First-principles data

## Ruddlesden-Popper Ba₂O₄Zr, native Zr interstitial, Δμ at the growth limit of lowest defect ΔHf
r2SCAN with HSE06 band edges results
remark: further charges may be stable
formation energy E_f of the defect with charge +4 for a Fermi level at the top of the valence band: -9.35 eV
formation energy E_f of the defect with charge +3 for a Fermi level at the top of the valence band: -5.42 eV